Simulation summary

## AlMoFe2 [Fm-3m], (311) face
r2SCAN meta-GGA results
work function: 4.06 eV